Formula  Symmetry  Functional  Result
TaNbO4 (tantalum niobium oxide)  P2_1/c  r2SCAN  unit-cell volume (12 atoms) 141.4 Å³
BeMg4SSe4  R3m  PBEsol  volume of the unit cell (hexagonal axes) 704.6 Å³; number of atoms in the cell 30
TaNb4Ru5 intermetallic  P2/m  r2SCAN  cell volume V 158.0 Å³; number of formula units Z 1; volume per atom 15.80 Å³
Cu2SnSTeSe  P2_1  PBEsol  unit-cell volume (Z = 2) 279.1 Å³
ScMoGe (scandium molybdenum germanide)  P-62m  r2SCAN  volume of the unit cell (9 atoms) 157.4 Å³; volume per atom 17.49 Å³
cubic perovskite PbMoO3  -  r2SCAN  unit cell volume (5 atoms) 63.93 Å³
Sb2Cr2O7  Fd-3m  PBE+U  conventional cell volume 1079 Å³; number of atoms in the cell 88
TiV2Mo intermetallic  F-43m  MS0  cell volume V 233.0 Å³; number of atoms in the cell 16
RbKPo  I-4m2  r2SCAN  volume of the unit cell (Z = 2) 313.9 Å³; volume per atom 52.31 Å³
TiMn2P2 (titanium manganese phosphide)  I4/mmm  BLYP  unit-cell volume (Z = 2) 133.0 Å³; volume per atom 13.30 Å³
CuNiCr4S8 (copper nickel chromium sulfide)  F-43m  r2SCAN  cell volume V (56 atoms) 948.6 Å³
Ni6BSi2  P-62m  PBEsol  volume of the unit cell (Z = 1) 89.72 Å³
CuSnAsTe  R3m  HSE12s  unit cell volume (hexagonal axes) 327.6 Å³; number of atoms in the cell 12
KNa2P  R3m  PET-MAD-S 1.6 (machine-learned potential)  volume of the conventional unit cell (hexagonal axes, 12 atoms) 369.1 Å³; volume per atom 30.76 Å³
CSi5  C2/m  PBEsol  unit cell volume (24 atoms) 393.7 Å³
Y4N2Se2S  C2/m  r2SCAN  cell volume (18 atoms) 400.7 Å³
CdBe3S2Te2  Pm  PBEsol  cell volume V (8 atoms) 164.2 Å³
Sr4PtCu3 intermetallic  Pmm2  PBEsol  volume of the conventional unit cell 212.7 Å³; number of formula units Z 1
Pd5PtB4  C2  PET-OMAD-S (machine-learned potential)  unit cell volume 234.1 Å³; number of atoms in the cell 20
NiCrO4 (nickel chromium oxide)  Cmcm  r2SCAN+U  conventional cell volume (Z = 4) 277.2 Å³
Sc2Pd4Al3  Cmce  r2SCAN  cell volume V 595.8 Å³; number of atoms in the cell 36
Cs3Bi2 intermetallic  C2/c  MACE-MPA-0 (machine-learned potential)  conventional cell volume 1070 Å³; number of atoms in the cell 20
Co3NiSi4 (cobalt nickel silicide)  R3  PBE  cell volume V (hexagonal axes, 24 atoms) 263.9 Å³
Mn2AsCl  P4mm  rev-vdW-DF2  unit cell volume (Z = 1) 81.16 Å³; volume per atom 20.29 Å³
CsRb3KNaAs2  P3m1  HSE06  cell volume 318.6 Å³; number of atoms in the cell 8
Cd3AlB8 (cadmium aluminum boride)  P6/mmm  MS-B86bl  volume of the unit cell (Z = 1) 127.9 Å³; volume per atom 10.66 Å³
AgZrTa intermetallic  Cmme  PBEsol  unit cell volume (Z = 4) 223.8 Å³
Ag4Zn2TiGeSe8  C2  PBEsol  cell volume (Z = 2) 774.0 Å³; volume per atom 24.19 Å³
LaRh3Si2 (lanthanum rhodium silicide)  P6/mmm  r2SCAN  volume of the conventional unit cell (Z = 1) 99.72 Å³
Sr2FeMoO6 (strontium iron molybdenum oxide)  C2/m  r2SCAN+U  volume of the conventional unit cell (Z = 2) 246.2 Å³
KYS2 (potassium yttrium sulfide)  R-3m  PBEsol  unit-cell volume (hexagonal axes) 300.7 Å³; number of formula units Z 3
BaPo  Fm-3m  HSE06  unit cell volume 371.4 Å³; number of formula units Z 4